monoclinic Cu2Ag5Zn4 (C2/m, No. 12) was studied in r²SCAN, where its states at the Fermi level per eV per atom of its element (Cu 3d) equals 0.074, its states at the Fermi level per eV per atom of its element (Ag 4d) equals 0.037 and its states at the Fermi level per eV per atom of its element (Zn 3d) equals 0.006.
Within r²SCAN, orthorhombic Na3La2(BO3)3 (Amm2, No. 38) is found to have an energy of formation of -2.87 eV per atom.
hexagonal LaYZn2Ge2 (P6_3/mmc, No. 194) was studied in r²SCAN, where its interband ε2 (0.5 eV) equals 13, its interband ε2 (0.75 eV) equals 44, its interband ε2 (1 eV) equals 13, its interband ε2 (1.25 eV) equals 11, its interband ε2 (1.5 eV) equals 20 and its interband ε2 (2 eV) equals 24.
triclinic C6H8GdNO9S (P-1, No. 2) was studied in r²SCAN+rVV10, where its electrons per atom (filled shells, N 2p) equals 3.7, its band centre from the valence band top (filled shells, N 2p) equals -6.37 eV, its electrons per atom (filled shells, H 1s) equals 0.5, its band centre from the valence band top (filled shells, H 1s) equals -6.42 eV, its electrons per atom (filled shells, Gd 5d) equals 1.1 and its band centre from the valence band top (filled shells, Gd 5d) equals -4.30 eV.
Within LDA, trigonal GaAl3AsBi3 (P3m1, No. 156) is found to have an energy of formation of -0.03 eV per atom.
Within GGA-PBEsol, orthorhombic Sn2GeSi5 (Cmm2, No. 35) is found to have a lowest optical phonon at the zone centre (negative if imaginary) of 61.31 cm⁻¹, a mean lattice thermal conductivity at 300 K of 29.50 W/(m K) and a mean lattice thermal conductivity at 300 K with a single isotope of each element of 33.15 W/(m K).
Within r²SCAN, Y4Ta2Ga3C3 (C2/c) is found to have an electrons per atom (filled shells, Y 4d) of 2.0, an electrons per atom (filled shells, Ta 5d) of 3.7, an electrons per atom (filled shells, Ga 4s) of 1.2, a band centre from the Fermi level (filled shells, Ga 4s) of -6.20 eV, an electrons per atom (filled shells, Ga 4p) of 2.3 and a band centre from the Fermi level (filled shells, Ga 4p) of -2.28 eV.
Within HSE, rhombohedral Y2ZnGeO6 (R-3, No. 148) is found to have an energy of formation of -2.64 eV per atom.
orthorhombic Ti3Al5 (Pmmm, No. 47) was studied in r²SCAN (remark: metallic, and in good metals electrons carry most of the heat), where its bulk over shear modulus equals 1.35, its longitudinal sound speed equals 8.00 km/s, its transverse sound speed equals 4.88 km/s, its mean sound speed equals 5.39 km/s, its Debye temperature equals 639 K and its minimum lattice thermal conductivity equals 1.6 W/(m K).
The Y_{Al}-Li_{Al} complex in wurtzite aluminum nitride was studied in HSE (remark: shallow levels aren't counted), where its lowest stable charge equals -2 e.
Within r²SCAN+DMFT at 600 K with a fixed double counting, Sm2MnCo3Si4 (P-4m2) (double counting: fixed, bands: r2scan, kelvin: 600) (remark: 4f levels left out) is found to have a magnetic ions' share of the states at the poorer edge of the gap by DMFT, taken as 0 if there is no gap or a wide band sets it of 0.00 %.
tetragonal CaCu2Sb2 (P4/nmm, No. 129) was studied in r²SCAN, where its states at Fermi level with spin-orbit coupling equals 0.25 per eV per atom.
Within r²SCAN, CaLaY4 (C2/m) is found to have a volume of 35.4 Å³ per atom.
Within r²SCAN with hybrid band edges, amorphous PN0.24O2.14 on a 4H-SiC substrate (remark: a learned potential made the glass) is found to have a hole barrier of 1.253 eV.
Ca3Pd6Sn2 (Im-3m) was studied in r²SCAN, where its nearest neighbours (Pd–Sn) equals 2.67 Å and its nearest neighbours (Ca–Pd) equals 3.01 Å.
Within r²SCAN+rVV10 shifted to the HSE06 gap, trigonal NaInThBr6 (P-31c, No. 163) is found to have an onset of direct absorption at 1 per μm of 3.95 eV, a calculated onset above band gap of 0.38 eV, an onset of direct absorption at 10 per μm of 4.24 eV, a direct absorption at 589 nm of 0.00 per μm and an efficiency of an ideal solar cell 0.5 μm thick by direct absorption of 0.1 %.